r²SCAN+rVV10 run on C6O2N4F6 (P21/c) finished: conventional cell volume = 416.2 Å³, number of atoms in the cell = 36, volume per atom = 11.56 Å³
GGA-PBE run on Gd6S11 (Pm) finished: cell volume V (17 atoms) = 364.5 Å³, volume per atom = 21.44 Å³
GGA-PBE run on La2ScFeO6 (P4/mmm) finished: cell volume V = 124.7 Å³, number of formula units Z = 1
r²SCAN run on Ti5GeN4 (P63/mmc) finished: unit cell volume = 215.2 Å³, number of atoms in the cell = 20
PET-OMAD-S (machine-learned potential) run on TaNb6VC4 (P3m1) finished: volume of the unit cell = 160.8 Å³, number of formula units Z = 1
AFQMC run on zinc-blende GaSb (F-43m) finished: unit cell volume (Z = 4) = 224.6 Å³
r²SCAN run on Na2BaMg(PO4)2 (P-3) finished: unit cell volume (14 atoms) = 169.4 Å³
GGA-PBEsol run on Hf2ZrSiO8 (I-4m2) finished: volume of the unit cell (24 atoms) = 288.5 Å³, volume per atom = 12.02 Å³
rigid-ion Morse (force field) run on SnGeSi6O16 (C2/m) finished: volume of the unit cell = 426.9 Å³, number of atoms in the cell = 48
HSE run on AgCuMgSiS4 (I-4) finished: volume of the unit cell (16 atoms) = 325.9 Å³
r²SCAN+rVV10 run on Mo2Sb3P2 (P3m1) finished: cell volume = 291.9 Å³, number of formula units Z = 2, volume per atom = 20.85 Å³
r²SCAN run on Pd3Pt4 (Immm) finished: unit-cell volume (14 atoms) = 212.0 Å³